formula & space group & measured & method & linear CTE α$_{avg}$ (300 K) [10⁻⁶/K] & thermodynamic Grüneisen parameter γ$_{th}$ at room temperature & C$_{p}$(300 K) [J/(mol K)] & absolute entropy at 298.15 K [J/(mol K)] \\
\hline
bcc Au & - & Au (Fm-3m): linear thermal expansion coefficient = 14.2 10⁻⁶/K (annealed), standard entropy = 11.4 cal/(mol K) (298 K, third-law calorimetry); Au (fcc, Fm-3m): Grüneisen parameter = 3.03 (298 K, from expansion, compressibility and heat capacity), heat capacity = 25.2 J/(mol K) (293 K) & GGA-PBEsol & 14.39 & 3.142 & 25.65 & 47.71 \\
Ga$_{4}$P$_{3}$N & P-43m & - & GGA-PBEsol & 5.141 & 0.763 & 170.80 & 198.00 \\